Crystal  Space group  Method  Result
TiO2  Pnma  r2SCAN  elastic constant C11 18.1 GPa; elastic constant C12 -14.6 GPa; elastic constant C13 4.1 GPa; elastic constant C22 133 GPa; elastic constant C23 63.4 GPa; elastic constant C33 60.2 GPa
CuPd2Te4  #12  r2SCAN  elastic constant C46 -5.3 GPa
BaSiAs2  I-42d  r2SCAN+rVV10 and r2SCAN  elastic constant C11 111 GPa; elastic constant C12 49.5 GPa; elastic constant C13 30.5 GPa; elastic constant C33 55.9 GPa; elastic constant C44 25.2 GPa; elastic constant C66 33.9 GPa
FeCoNiPt  #47  r2SCAN  elastic constant C44 126 GPa; elastic constant C55 130 GPa; elastic constant C66 169 GPa
Ir4InSn6  I-42m  r2SCAN  elastic constant C11 203 GPa; elastic constant C12 73.8 GPa; elastic constant C13 87.4 GPa; elastic constant C33 238 GPa; elastic constant C44 60.2 GPa; elastic constant C66 26.3 GPa
Zr2AsSe6  #12  r2SCAN+rVV10  elastic constant C44 17.9 GPa; elastic constant C55 23.7 GPa; elastic constant C66 18.2 GPa; elastic constant C15 15.3 GPa; elastic constant C25 4.4 GPa; elastic constant C35 22.4 GPa
AgZnAsO4  #82  r2SCAN  elastic constant C16 1.2 GPa
Mg2Ni2Ga3  #12  r2SCAN  elastic constant C11 147 GPa; elastic constant C12 46.2 GPa; elastic constant C13 49.0 GPa; elastic constant C22 184 GPa; elastic constant C23 83.8 GPa; elastic constant C33 182 GPa
Ca2N2S  #15  r2SCAN  elastic constant C46 -15.4 GPa
CaV3Sb4  Fmmm  r2SCAN  elastic constant C44 41.9 GPa; elastic constant C55 46.2 GPa; elastic constant C66 48.7 GPa
Fe4As5O13  P-1  r2SCAN+U  elastic constant C24 0.8 GPa; elastic constant C25 0.3 GPa; elastic constant C26 16.1 GPa; elastic constant C34 4.3 GPa; elastic constant C35 -13.9 GPa; elastic constant C36 -0.9 GPa
C24H30Dy2O18P6  #2  r2SCAN+rVV10  elastic constant C24 -1.3 GPa; elastic constant C25 2.8 GPa; elastic constant C26 3.5 GPa; elastic constant C34 -12.7 GPa; elastic constant C35 -6.8 GPa; elastic constant C36 -0.8 GPa
Cd4TeS3  #160  r2SCAN+rVV10  elastic constant C11 82.3 GPa; elastic constant C12 44.9 GPa; elastic constant C13 40.2 GPa; elastic constant C33 87.8 GPa; elastic constant C44 12.2 GPa; elastic constant C14 6.6 GPa
Y2IrPdGa4  Amm2  r2SCAN  elastic constant C44 36.8 GPa; elastic constant C55 59.4 GPa; elastic constant C66 81.7 GPa
CaRhIr2B2  Cmmm  r2SCAN  elastic constant C11 415 GPa; elastic constant C12 148 GPa; elastic constant C13 131 GPa; elastic constant C22 392 GPa; elastic constant C23 122 GPa; elastic constant C33 478 GPa
Y2Pd2In  P4/mbm  r2SCAN  elastic constant C11 133 GPa; elastic constant C12 74.1 GPa; elastic constant C13 73.6 GPa; elastic constant C33 121 GPa; elastic constant C44 43.1 GPa; elastic constant C66 40.8 GPa
RuB  #71  r2SCAN  elastic constant C44 151 GPa; elastic constant C55 88.3 GPa; elastic constant C66 170 GPa
Er2Ni2Sn  P4/mbm  r2SCAN  elastic constant C11 151 GPa; elastic constant C12 67.2 GPa; elastic constant C13 81.2 GPa; elastic constant C33 123 GPa; elastic constant C44 49.4 GPa; elastic constant C66 43.4 GPa
Na6IrO6  R-3  r2SCAN  elastic constant C11 115 GPa; elastic constant C12 30.0 GPa; elastic constant C13 34.6 GPa; elastic constant C33 47.8 GPa; elastic constant C44 46.0 GPa; elastic constant C14 8.4 GPa
NbOBr2Cl  #5  r2SCAN+rVV10  elastic constant C44 12.0 GPa; elastic constant C55 6.4 GPa; elastic constant C66 10.4 GPa; elastic constant C15 0.5 GPa; elastic constant C25 0.8 GPa; elastic constant C35 0.3 GPa
Li2SeO4·H2O  #4  r2SCAN  elastic constant C46 -1.9 GPa
MnSnSb2O8  #65  r2SCAN+U  elastic constant C44 69.5 GPa; elastic constant C55 109 GPa; elastic constant C66 37.2 GPa
Pd8P2Te  #12  r2SCAN  elastic constant C44 35.9 GPa; elastic constant C55 23.0 GPa; elastic constant C66 60.0 GPa; elastic constant C15 -13.6 GPa; elastic constant C25 15.2 GPa; elastic constant C35 1.6 GPa
Ca2Au4GaAl3  #115  r2SCAN  elastic constant C11 128 GPa; elastic constant C12 50.8 GPa; elastic constant C13 77.7 GPa; elastic constant C33 131 GPa; elastic constant C44 28.3 GPa; elastic constant C66 21.6 GPa
Zr2Zn3In3  #47  r2SCAN  elastic constant C11 171 GPa; elastic constant C12 57.6 GPa; elastic constant C13 58.1 GPa; elastic constant C22 176 GPa; elastic constant C23 63.5 GPa; elastic constant C33 179 GPa
YRu3B2  P6/mmm  r2SCAN  elastic constant C11 376 GPa; elastic constant C12 190 GPa; elastic constant C13 146 GPa; elastic constant C33 414 GPa; elastic constant C44 121 GPa
Au2InSbSe4  P1  r2SCAN+rVV10  elastic constant C24 -18.0 GPa; elastic constant C25 -1.8 GPa; elastic constant C26 -1.0 GPa; elastic constant C34 -4.8 GPa; elastic constant C35 -2.5 GPa; elastic constant C36 -2.7 GPa
AlV3O9  #15  r2SCAN  elastic constant C44 24.7 GPa; elastic constant C55 48.6 GPa; elastic constant C66 47.5 GPa; elastic constant C15 -7.3 GPa; elastic constant C25 3.6 GPa; elastic constant C35 8.5 GPa
Mg3TeO6  #146  r2SCAN  elastic constant C15 0.2 GPa
MgAl2Te2Se2  #5  r2SCAN+rVV10  elastic constant C46 -0.4 GPa
Ca5SnSe6  C2/m  r2SCAN+rVV10  elastic constant C44 43.8 GPa; elastic constant C55 43.9 GPa; elastic constant C66 34.6 GPa; elastic constant C15 -13.0 GPa; elastic constant C25 13.0 GPa; elastic constant C35 0.0 GPa
Mg2ZnN2  #12  r2SCAN  elastic constant C44 35.6 GPa; elastic constant C55 39.3 GPa; elastic constant C66 65.2 GPa; elastic constant C15 5.0 GPa; elastic constant C25 -6.5 GPa; elastic constant C35 15.0 GPa